r²SCAN with HSE06 band edges gives Ta in an interstitial position in zinc-blende GeSi a (+2/+1) double donor level above the valence band of 0.13 eV, a (+2/+1) double donor level below the conduction band of 0.97 eV, a (+1/0) donor level above the valence band of 0.58 eV, a (+1/0) donor level below the conduction band of 0.52 eV, a (0/−1) acceptor level above the valence band of 0.94 eV and a (0/−1) acceptor level below the conduction band of 0.16 eV.

G0W0 from r²SCAN gives NaSn₂As₂ (R-3m, No. 166) an excited-electron lifetime at 2 eV from one-shot GW of 11.4 fs, an electron IMFP at 2 eV (G0W0) of 6.0 nm, an electron IMFP at 5 eV (G0W0) of 1.7 nm, an inelastic lifetime τ of 2 eV holes in the G0W0 approximation of 3.4 fs and a G0W0 hole inelastic mean free path at 2 eV of 1.8 nm.

r²SCAN gives chalcopyrite zinc tin arsenide (+1% biaxial strain in the (001) plane, other dimensions held) a lowest optical phonon frequency at Γ (imaginary shown as negative) of 67.50 cm^-1.

r²SCAN+rVV10 predicts that TiSi₂(111) [Fddd] on hexagonal BaAg₅(10-10) has a work of separation of 1.72 J/m^2, a smallest cross-interface atomic separation of 2.40 Å and a ΔΦ (TiSi₂ relative to BaAg₅) of 1.73 eV.

HSE06 gives AgCu₃S₂ (Ibam, No. 72) a calculated energy gap of 1.73 eV.

r²SCAN predicts that TaPt4Zn3 (P4/mmm) has a nearest-neighbour bond length d(Pt–Zn) of 2.65 Å and a nearest-neighbour bond length d(Ta–Pt) of 2.80 Å.

r²SCAN predicts that La₆CoRh₂Pd (R3, No. 146) has a volume of 29.2 A^3/atom.

r²SCAN+rVV10 predicts that C₂₄H₄₈N₂O₂ (P-1, No. 2) has a single-crystal elastic constant C11 of 26.2 GPa, a single-crystal elastic constant C12 of 4.5 GPa, a single-crystal elastic constant C13 of 5.4 GPa, a single-crystal elastic constant C22 of 29.5 GPa, a single-crystal elastic constant C23 of 8.8 GPa and a single-crystal elastic constant C33 of 20.7 GPa.

r²SCAN predicts that Cs2Pt(SeO3)2 (C2/m) has a calculated direct band gap with SOC of 2.00 eV.

PBEsol gives anticotunnite lithium oxide (+1.5% uniaxial strain along [001], other dimensions held) (remark: doubtful: the differences between the cells may be largely numerical noise or rounding) an electron effective mass of 0.79 m0.

r²SCAN+rVV10 predicts that Eu₄OI₆ (P6₃mc, No. 186) has a magnetization of 0.89 T.

a dielectric-dependent hybrid + SOC gives the SrZrO₃/PbZr₀.₇₅Ti₀.₂₅O₃ interface on CaZrO₃(001) (remark: this method failed a lab check: barrier for electrons) a conduction band lineup (PbZr₀.₇₅Ti₀.₂₅O₃ measured from SrZrO₃) of -1.49 eV.

LAK predicts that calcium ferrite-type NaTi₂O₄ (remark: doubtful: it includes the strain energy of another functional's geometry) has an E_f of -3.11 eV/atom.

r²SCAN predicts that CaCoGa₅ (P4/mmm, No. 123) has a real part of the relative permittivity at 633 nm of 3.8 and an imaginary part of the dielectric function at 633 nm of 29.

r²SCAN+rVV10 gives TeSO₄ (C2/c, No. 15) a distance to the convex hull of 163 meV per atom, a cohesive energy of the solid of 3.86 eV/atom, a ρ_calc of 3.32 g/cm^3 and an E_form (SOC) of -1.023 eV/atom.

r²SCAN gives amorphous SiO₂/largely crystalline HfO₂ with a layer of Sc-Mg oxide containing 75% Sc and 25% Mg (remark: a learned potential made the glass) a ΔVth of -0.183 V, an added stack thickness Δt of 1.967 Å and a formation energy per cation from the crystalline oxide of 0.240 eV.

r²SCAN gives Cu₃Te₄ (C2/m, No. 12) a DOS at the Fermi level (SOC included) of 0.52 per eV per atom.

PET-OMat-S (machine-learned potential) predicts that Na₂HgTe (Fm-3m, No. 225) has a lowest optical phonon frequency at Γ (imaginary shown as negative) of 48.29 cm^-1.

r²SCAN predicts that HfPt₈Cu₂ (C2/m, No. 12) has an imaginary part of the interband dielectric function at 0.5 eV of 109, an imaginary part of the interband dielectric function at 0.75 eV of 72, an imaginary part of the interband dielectric function at 1 eV of 62, an imaginary part of the interband dielectric function at 1.25 eV of 57, an imaginary part of the interband dielectric function at 1.5 eV of 46 and an imaginary part of the interband dielectric function at 2 eV of 25.

r²SCAN + SOC predicts that positive charge carriers (holes) in SnGeO₃ (R-3, No. 148) has a (PF/τ)_max (300 K) of 3.0 ×10¹⁰ W/(m K² s), a (PF/τ)_max (600 K) of 8.3 ×10¹⁰ W/(m K² s) and a (PF/τ)_max (900 K) of 17 ×10¹⁰ W/(m K² s).

r²SCAN predicts that Ti₅Ga₂Al (I4/mmm, No. 139) has an imaginary part of the interband dielectric function at 3 eV of 14 and an imaginary part of the interband dielectric function at 5 eV of 9.5.

r²SCAN with HSE06 band edges gives interstitial O in Ta₂O₃(TeO₃)₂ (P2₁/c, No. 14) (remark: further charges may be stable) a N_unpaired (q = +2) of 2, a N_unpaired (q = +1) of 1 and a N_unpaired (q = -2) of 0.00.

r²SCAN predicts that Co2Al2Si (P-3m1) has an Ep,mid/Ep,max of the three principal plasma energies of 1, a fraction of incident solar radiation absorbed by a flat surface of 50 %, a daylight transmittance at a film thickness of 10 nm of 38 %, a localised surface plasmon Q factor (−ε1/ε2) for 633 nm light of 0.00, a spectral reflectance at 633 nm of 43 % and a polarization-dependent reflectance difference (633 nm) of 2 points.

r²SCAN predicts that La₅Si₂Te (I4/mcm, No. 140) has a bandgap calculated with spin–orbit coupling (SOC) of 0.00 eV.